## Tl3Bi2NpSe6 (C2/m)
r2SCAN+rVV10 results
Np-site μ_spin magnitude (incl. SOC): 3.54 Bohr magnetons

## NbS4Y (I41/a)
PBEsol results
remark: doubtful
directionally averaged hole effective mass (harmonic mean): 0.866 m_e

## Zr4TiAg (P4/mmm)
r2SCAN results
bulk modulus B_0: 98 GPa

## (CH3NH3)2KRuBr6 (P-3m1)
r2SCAN+rVV10 results
basal-plane hole effective mass: 3.6 m_e
effective hole mass along the crystallographic c axis: 10 m_e

## Ga3Li2Ni7 (Fmmm)
r2SCAN with the coupling to phonons results
r2SCAN Sommerfeld coefficient: 13.23 mJ/(mol K²)

## PdZn5 (P2/m)
HSE06 results
V/N: 14.4 Å³/atom

## Rh2CoAl4 (P4/mmm)
rev-vdW-DF2 results
density of electronic states g(E) within roughly 0.2 eV on either side of the Fermi level: 0.490 states/eV per atom

## P-1 Te3SeO8(001) on P21/c PrCuS2(001)
r2SCAN+rVV10 results
work of separation (WoS): 0.45 J/m2
shortest interatomic distance across the interface: 2.42 Å
interface dipole potential: -0.87 eV

## half-Heusler BiNiZr, dilute Cu impurity
r2SCAN results
remark: it replaces Bi; with a chemical potential of -0.38 eV for the replaced atom
heat of solution with respect to the pure elemental solute: -1.45 eV

## F6MgSb (R-3)
HSE06 results
optical dielectric constant: 2.46
real part of the refractive index: 1.57
optical birefringence: 0.025
optical reflectivity at photon energies below E_g: 0.049
optical polarizability: 8.68 Å³ per formula unit

## LaBiO3 (R-3)
HSE06 results
V/N: 17.6 Å³/atom

## Ag2Ca3Sn3 (Cmcm)
r2SCAN results
interband part of Im ε(ω) at a photon energy of 0.5 eV: 21
interband part of Im ε(ω) at a photon energy of 0.75 eV: 22
interband part of Im ε(ω) at a photon energy of 1 eV: 18
interband part of Im ε(ω) at a photon energy of 1.25 eV: 14
interband part of Im ε(ω) at a photon energy of 1.5 eV: 15
interband part of Im ε(ω) at a photon energy of 2 eV: 20

## IrO6PtSr2 (C2/m)
r2SCAN and HSE06 results
position of the strongest infrared absorption band: 631 cm^-1
IR intensity of the most intense mode: 2183 km/mol
total IR intensity: 10409 km/mol
highest infrared-active longitudinal optical mode frequency: 719 cm^-1

## Pd6Ag2S (Fm-3m)
r2SCAN with the coupling to phonons results
linear specific heat coefficient γ_el (r2SCAN, incl. any SOC correction): 8.98 mJ/(mol K²)

## RhTa8 (I4/mmm), (100)-oriented surface, 9.7 Å film
PBEsol results
work function Φ: 4.05 eV

## RuSbTe (Pmn21)
r2SCAN results
CIELAB lightness: 73
redness (a*): -2
CIELAB b*: -3
C* (CIELAB color): 4

## C4HfW3 (C2/m), (010)-oriented surface, 4.7 Å film
r2SCAN results
work function Φ: 4.43 eV

## Ba4InZn3 (Pmm2)
r2SCAN results
mean Ba Bader volume: 35.7 Å³
mean Zn Bader volume: 35.1 Å³
mean In Bader volume: 44.1 Å³

## CrMgO6Y2 (P-1)
r2SCAN+U results
principal component of the electric field gradient at the yttrium site: -8.62 ×10²¹ V/m²
EFG asymmetry parameter η at the Y site: 0.48
principal component of the electric field gradient at the magnesium site: 1.01 ×10²¹ V/m²
EFG asymmetry parameter η at the Mg site: 0.62
Mg quadrupolar coupling constant C_Q (absolute value): 4.86 MHz
highest-frequency Mg NQR line: 1.37 MHz

## S2SeTl6 (P31m)
r2SCAN+rVV10 results
n-type DOS effective mass: 2.3 m_e
N_C (300 K): 8.8e+19 per cm³
energy separation to the next conduction band: 0.44 eV
effective mass of holes: 0.76 m_e
hole density-of-states effective mass: 2.1 m_e
N_v at room temperature: 7.8e+19 per cm³

## TiIrPdAl (F-43m)
r2SCAN results
calculated VBM–CBM gap: 0.00 eV

## K2B12F12·4H2O (P-1)
r2SCAN results
per-atom electron population of the occupied O(2p) states: 5.0
DOS-weighted average of E − E_VBM over occupied O 2p states: -3.78 eV
per-atom electron population of the occupied F(2p) states: 5.5
DOS-weighted average of E − E_VBM over occupied F 2p states: -5.13 eV

## Ru6Sc5Ti (Cmmm)
r2SCAN results
mean Bader charge on scandium atoms: 1.48 e
mean Bader charge on titanium atoms: 1.39 e
mean Bader charge on ruthenium atoms: -1.46 e

## Sc2RuP (Amm2)
r2SCAN results
elastic stiffness constant C44: 49.4 GPa
elastic stiffness constant C55: 62.9 GPa
elastic stiffness constant C66: 62.7 GPa